ZnBe3Te4 (zinc beryllium telluride) (P-43m, No. 215), temperature: 300; Boltzmann equation in PET-MAD, on a structure that the potential relaxed and DFT didn't; mean phonon thermal conductivity κ_ph at 300 K from the Peierls-Boltzmann equation with a learned interatomic potential: 26.73 W/mK; MLIP-BTE lattice thermal conductivity κ_L in the best-conducting direction at 300 K: 26.73 W/mK; κ_L along the lowest-κ direction at 300 K (MLIP, BTE): 26.73 W/mK; max-to-min anisotropy ratio of the phonon thermal conductivity at 300 K from BTE calculations with a machine-learned force field: 1.00; average isotopically pure lattice thermal conductivity at 300 K (BTE, machine-learning potential): 29.66 W/mK; mean frequency-normalised phonon linewidth at 300 K from MLIP-based Boltzmann transport: 0.52 %
MgCdCo2O4 (magnesium cadmium cobalt oxide) (R3m, No. 160); HSE06 (remark: not the ground state); magnetic moment: 0.75 μB per atom
SnCo2SeS2 (C2/m, No. 12); r2SCAN; first-shell ⟨d⟩ at the Co site: 2.277 Å
Ba2PbSi2O6(SO4) (Pnma, No. 62); r2SCAN; average volume of barium atoms by Bader partitioning: 24.3 Å^3; average volume of lead atoms by Bader partitioning: 27.1 Å^3; average volume of silicon atoms by Bader partitioning: 2.8 Å^3; average volume of sulfur atoms by Bader partitioning: 3.5 Å^3; average volume of oxygen atoms by Bader partitioning: 16.0 Å^3
M'-LuTaO4 (P2/c, No. 13), (0 1 0)-oriented surface, 2 O termination above Lu, from the bulk band edges; HSE06; surface ionization potential (IP): 8.86 eV
AgSc(SeO4)2 (C2/m, No. 12); r2SCAN; energy above the ground-state hull: 12 meV/atom; atomization energy per atom: 4.21 eV/atom; density ρ: 4.14 g/cm^3
SrAg3Ti4O12 (strontium silver titanium oxide) (Im-3, No. 204); r2SCAN; magnetic moment: 0.00 μB per atom
delafossite AgRhO2 (R-3m), Rh on Ag's site, in the growth that favours it most; r²SCAN with HSE06 band edges (remark: further charges may be stable); ΔH_f (E_F = E_VBM + E_g/2): 1.54 eV